First-principles data

CoFe [R-3m, No. 166]
functional: SevenNet-0 (machine-learned potential)
cell volume (hexagonal axes, Z = 3): 69.16 Å³

Hf2ZrGeO8 [P2, No. 3]
functional: PBE
cell volume: 161.7 Å³
number of formula units Z: 1

Cu2MgSiO4 [P-3m1, No. 164]
functional: rigid-ion Morse (force field)
cell volume (8 atoms): 87.86 Å³

MgMoO4 [Cmcm, No. 63]
functional: r2SCAN
cell volume: 313.9 Å³
number of formula units Z: 4
volume per atom: 13.08 Å³

LiZnN [R3m, No. 160]
functional: PBEsol
cell volume (hexagonal axes): 209.4 Å³
number of atoms in the cell: 18
volume per atom: 11.63 Å³

HfNbSi2C4 [P3m1, No. 156]
functional: PET-MAD-S 1.6 (machine-learned potential)
cell volume (Z = 2): 203.5 Å³
volume per atom: 12.72 Å³

Ti6CoCu [I4/mmm]
functional: r²SCAN+rVV10
cell volume (16 atoms): 241.8 Å³
volume per atom: 15.11 Å³

Sb4N6Se [Pnnm]
functional: r2SCAN
cell volume (22 atoms): 466.0 Å³